First-principles data

RbSr2AsI2 [P3] by DFT-r2SCAN => total magnetic moment per formula unit 0.00 μB
Rb2Cu2SnTe4 [Ibam] by DFT-r2SCAN => total magnetic moment per formula unit 0.00 μB
LuOI [P4/nmm] by rev-vdW-DF2 => total magnetic moment per formula unit 0.00 μB
tetragonal PdCrTiO6 [#102] by DFT-r2SCAN => total magnetic moment per formula unit 0.00 μB
monoclinic CaBr2 [#12] by r2SCAN+rVV10 => total magnetic moment per formula unit 0.00 μB
rhombohedral U6Ni6Sb5As3 [#146] by r2SCAN+rVV10 => total magnetic moment per formula unit 12.0 μB
monoclinic Cu3VO4 [#15] by DFT-r2SCAN => total magnetic moment per formula unit 0.00 μB
Ni9Ga2Ge [P-3m1] by DFT (LDA) => total magnetic moment per formula unit 0.00 μB
tetragonal Ta3Ni4 [#139] by DFT-r2SCAN => total magnetic moment per formula unit 0.00 μB
tetragonal Ce2SbN2 [#139] by DFT-PBE => total magnetic moment per formula unit 0.00 μB
monoclinic PbS3 [#11] by r2SCAN+rVV10 => total magnetic moment per formula unit 0.00 μB
tetragonal Li3Ni2O2F3 [#139] by r2SCAN+U => total magnetic moment per formula unit 0.00 μB
rhombohedral TmCsTe2 [#166] by LDA+U (remark: another spin order may be lower) => total magnetic moment per formula unit 1.35 μB
monoclinic Na5GaGe2 [#11] by DFT-r2SCAN => total magnetic moment per formula unit 0.00 μB
MgTiAu6 [C2/m] by DFT-r2SCAN => total magnetic moment per formula unit 0.00 μB
cubic ScHfCo2 [#221] by DFT-PBEsol (remark: doubtful; another spin order may be lower) => total magnetic moment per formula unit 0.81 μB
monoclinic Nb7P4 [#12] by DFT-r2SCAN => total magnetic moment per formula unit 0.00 μB
rhombohedral CoAl4As4Se [#160] by optB88-vdW (remark: another spin order may be lower) => total magnetic moment per formula unit 2.80 μB
rhombohedral MgNiO2 [#166] by DFT-HSE06 => total magnetic moment per formula unit 0.00 μB
monoclinic Mg2CdZn2Se5 [#5] by r2SCAN+rVV10 => total magnetic moment per formula unit 0.00 μB
orthorhombic Y11Al20RuO48 [#22] by DFT-r2SCAN (remark: the magnetic order is undecided) => total magnetic moment per formula unit 3.00 μB
trigonal Co5(TeO6)(TeO3)2 [#143] by r2SCAN+U+rVV10 (remark: the magnetic order is undecided) => total magnetic moment per formula unit 3.0 μB
orthorhombic CrSiO3 [#51] by r2SCAN+rVV10 (remark: not the ground state) => total magnetic moment per formula unit 4.0 μB
tetragonal BaMg2RhH8 [#131] by DFT-r2SCAN => total magnetic moment per formula unit 0.00 μB
La8BiGa15O36 [Cm] by r2SCANh => total magnetic moment per formula unit 0.00 μB
tetragonal SrMn2Sn2 [#139] by DFT-r2SCAN => total magnetic moment per formula unit 0.00 μB
tetragonal Ti2ZnAl [#123] by DFT-r2SCAN (remark: the magnetic order is undecided) => total magnetic moment per formula unit 2.0 μB
hexagonal LuZn3N3 [#194] by DFT-r2SCAN => total magnetic moment per formula unit 0.00 μB
orthorhombic ErB2C [#51] by PBEsol+U (remark: another spin order may be lower) => total magnetic moment per formula unit 2.90 μB
tetragonal VCr4GeB2 [#140] by DFT-r2SCAN => total magnetic moment per formula unit 3.24 μB
orthorhombic LaPtGe2 [#63] by DFT-r2SCAN => total magnetic moment per formula unit 0.00 μB
tetragonal Y3Co2Zn [#123] by DFT-PBEsol (remark: another spin order may be lower) => total magnetic moment per formula unit 0.62 μB